Computed values

compound & space group & theory & result \\
\hline
Ba2Zn2P3 & C2/m & r2SCAN+rVV10 & elastic constant C$_{46}$ -4.8 GPa \\
BiTi$_{4}$S$_{8}$ & No. 5 & r²SCAN & elastic constant C$_{46}$ -5.2 GPa \\
Ti5RhPt2 & P-4m2 & r²SCAN & elastic constant C$_{11}$ 316 GPa; elastic constant C$_{12}$ 113 GPa; elastic constant C$_{13}$ 123 GPa; elastic constant C$_{33}$ 356 GPa; elastic constant C$_{44}$ 71.2 GPa; elastic constant C$_{66}$ 62.9 GPa \\
MgRh$_{2}$Al$_{2}$ & No. 127 & r²SCAN & elastic constant C$_{11}$ 207 GPa; elastic constant C$_{12}$ 168 GPa; elastic constant C$_{13}$ 70.4 GPa; elastic constant C$_{33}$ 358 GPa; elastic constant C$_{44}$ 78.2 GPa; elastic constant C$_{66}$ 55.8 GPa \\
Sc$_{4}$PtAl$_{3}$ & No. 123 & r²SCAN & elastic constant C$_{11}$ 122 GPa; elastic constant C$_{12}$ 89.6 GPa; elastic constant C$_{13}$ 78.4 GPa; elastic constant C$_{33}$ 116 GPa; elastic constant C$_{44}$ 79.7 GPa; elastic constant C$_{66}$ 87.2 GPa \\
Al$_{2}$GeTe & No. 122 & r2SCAN+rVV10 & elastic constant C$_{11}$ 86.2 GPa; elastic constant C$_{12}$ 42.8 GPa; elastic constant C$_{13}$ 42.1 GPa; elastic constant C$_{33}$ 89.8 GPa; elastic constant C$_{44}$ 41.4 GPa; elastic constant C$_{66}$ 42.1 GPa \\
MgZr$_{2}$Se$_{4}$ & No. 10 & r²SCAN & elastic constant C$_{46}$ 5.5 GPa \\
La$_{2}$Zr$_{2}$O$_{7}$ & No. 12 & r²SCAN & elastic constant C$_{11}$ 223 GPa; elastic constant C$_{12}$ 96.2 GPa; elastic constant C$_{13}$ 92.9 GPa; elastic constant C$_{22}$ 113 GPa; elastic constant C$_{23}$ 77.4 GPa; elastic constant C$_{33}$ 130 GPa \\
CaLaAl$_{3}$O$_{7}$ & No. 4 & r²SCAN & elastic constant C$_{11}$ 198 GPa; elastic constant C$_{12}$ 70.5 GPa; elastic constant C$_{13}$ 70.9 GPa; elastic constant C$_{22}$ 209 GPa; elastic constant C$_{23}$ 90.8 GPa; elastic constant C$_{33}$ 205 GPa \\
C$_{4}$H$_{6}$Ag$_{2}$Mo$_{4}$N$_{6}$O$_{13}$ & No. 2 & r2SCAN+rVV10 & elastic constant C$_{44}$ 18.8 GPa; elastic constant C$_{55}$ 25.6 GPa; elastic constant C$_{66}$ 16.8 GPa; elastic constant C$_{14}$ -8.2 GPa; elastic constant C$_{15}$ 13.3 GPa; elastic constant C$_{16}$ -4.1 GPa \\
BaSrRhZn & R3m & r2SCAN+rVV10 & elastic constant C$_{11}$ 57.9 GPa; elastic constant C$_{12}$ 32.9 GPa; elastic constant C$_{13}$ 8.7 GPa; elastic constant C$_{33}$ 28.4 GPa; elastic constant C$_{44}$ 3.7 GPa; elastic constant C$_{14}$ 1.3 GPa \\
CsOsC$_{3}$O$_{3}$Cl$_{3}$ & No. 14 & r²SCAN & elastic constant C$_{11}$ 12.8 GPa; elastic constant C$_{12}$ 4.6 GPa; elastic constant C$_{13}$ 5.0 GPa; elastic constant C$_{22}$ 9.2 GPa; elastic constant C$_{23}$ 6.4 GPa; elastic constant C$_{33}$ 16.4 GPa \\